First-principles data

Compound	Space group	Method	Result
Al3AsSb2	P3m1, #156	GGA-PBE	unit cell volume (12 atoms) 334.0 Å³
CsCl-type RuSi	Pm-3m, #221	GGA-PBE	cell volume (Z = 1) 25.31 Å³; volume per atom 12.66 Å³
LiFeSi2O6	C2/c	r²SCAN	volume of the conventional unit cell (Z = 4) 419.2 Å³
C10H12Sb2O4	P-1, #2	rVV10	unit-cell volume (Z = 1) 322.9 Å³
C15 LaPt2	Fd-3m	RPBE	unit-cell volume 496.6 Å³; number of atoms in the cell 24
simple cubic P	-	HSE06+D3(BJ)	unit cell volume 13.35 Å³; number of atoms in the cell 1; volume per atom 13.35 Å³
Cu5S4Y	C2/m, #12	r2SCAN+rVV10	unit cell volume 1946 Å³; number of atoms in the cell 120
Cl6Rb2ScTl	Fm-3m, #225	GGA-PBE	volume of the conventional unit cell (40 atoms) 1377 Å³; volume per atom 34.42 Å³
TeAsI	P3m1	rVV10	unit cell volume 98.61 Å³; number of atoms in the cell 3
AsBiCa2K2	P4mm, #99	MACE-MPA-0+D3(BJ) (machine-learned potential)	conventional cell volume 208.5 Å³; number of formula units Z 1
monoclinic LaNbO4	-	GGA-PBEsol	unit cell volume 325.8 Å³; number of formula units Z 4
CaHgPoTe	Pmmm, #47	r2SCAN+rVV10	conventional cell volume 250.5 Å³; number of formula units Z 2
OSTa	Pmn21, #31	LDA	volume of the conventional unit cell (6 atoms) 89.60 Å³; volume per atom 14.93 Å³
MgCdZn3O5	R3m	r2SCAN+D3(BJ)	cell volume (hexagonal axes, 30 atoms) 374.1 Å³
AsAt2Cd4P	I-4, #82	PET-MAD-S 1.6+D3(BJ) (machine-learned potential)	cell volume 534.4 Å³; number of atoms in the cell 16
BaI6InTl3	I4mm, #107	r2SCAN+rVV10	conventional cell volume 873.2 Å³; number of formula units Z 2